{"formula": "MoSTe", "sg": "R3m", "case": "sheet, layer count 2", "xc": "SevenNet-l3i5+D3(BJ) (machine-learned potential)", "cleavage energy [J/m2]": 0.59}
{"formula": "SnSSe", "sg": "P3m1", "case": "sheet, 4 layers", "xc": "PBE+D3(BJ)", "cleavage energy [J/m2]": 0.33}
{"formula": "HfTaSe4", "sg": "C2/m", "case": "sheet, 1 ML", "xc": "PBE+D3(BJ)", "cleavage energy [J/m2]": 0.54}
{"formula": "In5GaSe6", "sg": "Cm", "case": "sheet, 1 layer", "xc": "rVV10", "cleavage energy [J/m2]": 0.32}
{"formula": "δ-gallium(II) selenide", "sg": "P6_3mc", "case": "sheet, layer count 3", "xc": "PBE+D3(BJ)", "cleavage energy [J/m2]": 0.30}
{"formula": "SnGeSe2", "sg": "Pmc2_1", "case": "sheet, 1 ML", "xc": "rVV10", "remark": "doubtful", "cleavage energy [J/m2]": 0.53}
{"formula": "CuTe2Cl", "sg": "P21/c", "case": "sheet, 2 layers", "xc": "PBE+D3(BJ)", "cleavage energy [J/m2]": 0.46}
{"formula": "Sn3GeSe8", "sg": "P2/m", "case": "sheet, layer count 2", "xc": "MACE-MPA-0+D3(BJ) (machine-learned potential)", "cleavage energy [J/m2]": 0.39}
{"formula": "InGaO2", "sg": "R3m", "case": "sheet, 3 layers", "xc": "PBE+D3(BJ)", "cleavage energy [J/m2]": 0.49}
{"formula": "SnPtS4", "sg": "P2/m", "case": "sheet, 3 layers", "xc": "PBE+D3(BJ)", "cleavage energy [J/m2]": 0.44}
{"formula": "CoC2N2S2", "sg": "C2/m", "case": "sheet, layer count 2", "xc": "r2SCAN+rVV10", "cleavage energy [J/m2]": 0.28}
{"formula": "InSbTe3", "sg": "R3m", "case": "sheet, 3 layers", "xc": "PBE+D3(BJ)", "cleavage energy [J/m2]": 0.49}
{"formula": "rhombohedral boron nitride", "case": "sheet, layer count 5", "xc": "DFT-LDA", "cleavage energy [J/m2]": 0.16}
{"formula": "SbPO4", "sg": "P21/m", "case": "sheet, 1 layer", "xc": "r2SCAN+D3(BJ)", "cleavage energy [J/m2]": 0.52}
{"formula": "α-lead monoxide", "sg": "P4/nmm", "case": "sheet, 1 ML", "xc": "rev-vdW-DF2", "cleavage energy [J/m2]": 0.28}
{"formula": "ZrSnSe2Te2", "sg": "Pm", "case": "sheet, layer count 2", "xc": "PBE+D3(BJ)", "cleavage energy [J/m2]": 0.37}
{"formula": "ZrSn3Se8", "sg": "P-3m1", "case": "sheet, 1 ML", "xc": "r2SCAN+D3(BJ)", "cleavage energy [J/m2]": 0.31}
{"formula": "carbon", "sg": "R-3m", "case": "sheet, layer count 2", "xc": "r2SCAN+rVV10", "cleavage energy [J/m2]": 0.39}
{"formula": "W2MoS6", "sg": "Cm", "case": "sheet, 1 ML", "xc": "MACE-MPA-0+D3(BJ) (machine-learned potential)", "cleavage energy [J/m2]": 0.54}
{"formula": "AgBiOCl2", "sg": "Cmcm", "case": "sheet, 1 ML", "xc": "DFT-LDA", "cleavage energy [J/m2]": 1.20}
{"formula": "Hf2ZrS6", "sg": "C2/m", "case": "sheet, layer count 2", "xc": "PBE+D3(BJ)", "cleavage energy [J/m2]": 0.42}
{"formula": "W3S4Se2", "sg": "Cm", "case": "sheet, layer count 2", "xc": "r2SCAN+D3(BJ)", "cleavage energy [J/m2]": 0.49}
{"formula": "ScSbSe2Te", "sg": "R3m", "case": "sheet, 3 layers", "xc": "SevenNet-l3i5+D3(BJ) (machine-learned potential)", "cleavage energy [J/m2]": 0.41}
{"formula": "Bi2Te3", "sg": "R-3m", "case": "sheet, 3 layers", "xc": "MACE-MPA-0+D3(BJ) (machine-learned potential)", "cleavage energy [J/m2]": 0.48}